First-principles data

- orthorhombic SnAl$_2$GeP$_4$ (Amm2, No. 38), Amm2 chemical order, 0% hetero-pairs: DFT-PBEsol formation energy -0.17 eV atom⁻¹
- Zr2Pt2AlBi (Fdd2), Au substituting for Pt, 1 in 8: DFT-r2SCAN theoretical widest band gap in the vicinity of the Fermi level 1.017 eV, theoretical electronic gap between occupied and empty levels 0.000 eV
- bcc chromium(110) on a cubic zirconia(110) substrate: r2SCAN+rVV10 with HSE06 band edges (remark: this method failed a lab check: a barrier's change between two metals on one substrate) Schottky barrier to the conduction band 0.753 eV, Schottky barrier to the valence band 4.24 eV
- orthorhombic nickel rhodium silicide (NiRhSi) (Pnma, No. 62): DFT-r2SCAN atomic volume 11.9 Å³/atom